Computed values

P-4m2 InGaAs2(100) [zincblende (110)] on Fm-3m ZrO2(110) | r²SCAN+rVV10 | interfacial work of separation 0.745 J m-2 | minimum distance across the interface d_min 1.81 angstrom | interface dipole potential 1.35 eV
BaYMnS4 in No. 2 | r2SCAN | convex hull distance ΔE_hull 98 meV/atom | atomization energy per atom 4.87 eV/atom | mass density 3.98 g cm⁻³
Sc4CoRh2Zn in No. 166 | r2SCAN | avg. Bader charge (Sc) 1.51 e | avg. Bader charge (Co) -1.15 e | avg. Bader charge (Rh) -2.01 e | avg. Bader charge (Zn) -0.88 e
Ir in No. 194, (10-11) facet, terminated by half a layer of Ir over Ir and Ir | r2SCAN | outward relaxation of surface Ir atoms relative to the slab center -0.20 angstrom
MnCoSn4 in No. 97 | r2SCAN | magnitude of the Co quadrupole coupling constant 25.4 MHz | Co NQR frequency ν_NQR (highest line) 5.45 MHz | EFG V_zz (Sn) -10.5 ×10²¹ V/m² | quadrupole asymmetry parameter for tin 0.11
Ca2In2O5 in No. 63, without spin polarization | r2SCAN | atomic volume 13.1 Å3/atom
CuZn5S5I in No. 26 | r²SCAN+rVV10 | magnetic moment 0.00 μB/atom
Mg4CdZnS6 in No. 10 | TASK | harmonic mean of the directional hole effective masses 0.827 m₀
Tb2Co3Ga9 in No. 63 | r2SCAN | resistivity–mean free path product along the worst axis 36.0 ×10⁻¹⁶ Ω m²
Cu5Sn in No. 155 | SOGGA | atomic volume 12.8 Å3/atom
C5H5CuIN3O2 in P21/c | r²SCAN+rVV10 | formation enthalpy -0.14 eV/atom
Ti3AlN in Pm-3m | PBEsol | bulk modulus B 175 GPa